Calculations on La₃WO₇ (space group No. 11) with r2SCAN+U yield a cell volume (Z = 2) of 326.9 Å³ and a volume per atom of 14.86 Å³.
Calculations on GaAlTe₃ (space group No. 9) with HSE06 hybrid DFT yield a volume of the unit cell (20 atoms) of 645.2 Å³ and a volume per atom of 32.26 Å³.